Computed values

| Formula | Symmetry | Method | Distance to the next valence band [eV] |
|---|---|---|---|
| triclinic PbCdGe$_{2}$Cl$_{8}$ | P-1 | r2SCAN+rVV10 | 0.07 |
| hilgardite-type Ba$_{2}$B$_{5}$O$_{9}$Cl | - | r²SCAN | 0.00 |
| Mg2Ga2Se2S3 | P-3m1 | r2SCAN+rVV10 | 0.00 |
| C12H13N7O3 | P-1 | r2SCAN+rVV10 | 0.02 |
| BaGaTaO5 | C2/c | r²SCAN | 0.07 |
| triclinic MgSnP$_{2}$O$_{7}$ | P-1 | r²SCAN | 0.32 |
| orthorhombic FrSmZnSe$_{3}$ | Cmcm | r2SCAN+rVV10 | 0.00 |
| monoclinic C$_{5}$H$_{7}$BClNO$_{2}$ | Pc | r2SCAN+rVV10 | 0.00 |
| orthorhombic SrYAgS$_{3}$ | Cmcm | r²SCAN | 0.00 |
| CsKNa2Se2 | P4mm | r2SCAN+rVV10 | 0.00 |
| orthorhombic Mg$_{2}$GeSe$_{4}$ | Pnma | r²SCAN | 0.00 |
| cubic FrCaBr$_{3}$ | Pm-3m | r2SCAN+rVV10 | 0.00 |
| trigonal LiScPo$_{2}$ | P-3m1 | r2SCAN+rVV10 | 0.00 |
| monoclinic PrPtF$_{7}$ | P2$_{1}$/c | r²SCAN | 0.00 |
| monoclinic Na$_{6}$AtBr$_{5}$ | C2/m | r2SCAN+rVV10 | 0.01 |
| monoclinic SrAg$_{2}$GeF$_{8}$ | P2/m | r²SCAN | 0.19 |